Crystal  Symmetry  Case  Theory  Remark  Result
Cu$_2$GeS$_2$Se  Imm2, orthorhombic  +1% biaxial strain in the (001) plane  WC  -  density of states within about 0.2 eV of the Fermi level 0.070 states/eV per atom
In$_5$N$_4$P  I$\bar{4}$m2, tetragonal  -  vdW-DF2  -  density of states within about 0.2 eV of the Fermi level 0.131 states/eV per atom
BaMg$_2$Au  -  (001) film, about 13 Å thick (on the ordered crystal's own axes), with Li for the outermost Mg  r2SCAN meta-GGA  -  density of states within about 0.2 eV of the Fermi level 0.602 states/eV per atom
BaPd$_2$Sb$_2$  -  (100) film, about 7 Å thick, with Cu for the outermost Pd  HSE06 hybrid DFT  doubtful  density of states within about 0.2 eV of the Fermi level 0.384 states/eV per atom
W$_2$MoGeC$_4$  P3m1, trigonal  +1% biaxial strain in the (11-20) plane  r2SCAN+rVV10  -  density of states within about 0.2 eV of the Fermi level 0.461 states/eV per atom; energy relative to the unstrained cell 2.698 meV/atom; mean in-plane stress, positive in tension 3.639 GPa
BaAgZn2Ga  Imm2  at 1 GPa  r2SCAN meta-GGA  -  density of states within about 0.2 eV of the Fermi level 0.420 states/eV per atom
body-centered cubic Mo  -  -  HSE06 hybrid DFT  -  density of states within about 0.2 eV of the Fermi level 0.444 states/eV per atom; mean Fermi velocity 9.640 10⁵ m/s
LuNi$_5$  P6/mmm, hexagonal  -  r2SCAN meta-GGA  -  density of states within about 0.2 eV of the Fermi level 0.739 states/eV per atom; spin polarisation near the Fermi level -53.81 %; largest spin moment on one atom 0.510 μB
Ca2Pd3Si  R-3m  -1% biaxial strain in the (11-20) plane  DFT (PBEsol)  -  density of states within about 0.2 eV of the Fermi level 0.347 states/eV per atom; energy relative to the unstrained cell 2.426 meV/atom; mean in-plane stress, positive in tension -2.221 GPa
V$_5$RuGe$_2$  P$\bar{4}$m2, tetragonal  -  DFT (PBEsol)  -  density of states within about 0.2 eV of the Fermi level 0.546 states/eV per atom
CuTa$_2$Sb$_3$  P$\bar{4}$m2, tetragonal  -  MN12-L  -  density of states within about 0.2 eV of the Fermi level 0.543 states/eV per atom
ScPtAgAl  F$\bar{4}$3m, cubic  -  WC  -  density of states within about 0.2 eV of the Fermi level 0.482 states/eV per atom; mean Fermi velocity 5.679 10⁵ m/s